Computed values

Compound; Space group; Functional; Remark; Result
HoSe; I4/mmm; DFT (PBEsol); doubtful; "cell length a 4.074 angstrom; longest Ho bond length in the first coordination shell 2.881 angstrom"
CrMg3N4; Pmn2_1; DFT (r2SCAN); -; "single-crystal elastic constant C11 222 GPa; single-crystal elastic constant C12 106 GPa; single-crystal elastic constant C13 97.9 GPa; single-crystal elastic constant C22 226 GPa; single-crystal elastic constant C23 95.2 GPa; single-crystal elastic constant C33 178 GPa"